Simulation summary

According to r²SCAN+D3(BJ), CuBC4N4 in P-43m (+2.4% biaxial strain in the (111) plane, other dimensions held) has a min. optical phonon freq. at Γ (imag. as negative) of 101.5 cm^-1, a one-third of the trace of the high-frequency dielectric tensor of 3.027, a long-wavelength refractive index n_∞ averaged over polarisation directions of 1.740 and a birefringence (n_e − n_o) of -0.012.